DFT results

With DFT-r2SCAN, we obtain for Hf2TaBe2Ge2 in Immm a conventional cell volume of 210.1 Å³, a number of atoms in the cell of 14 and a volume per atom of 15.01 Å³.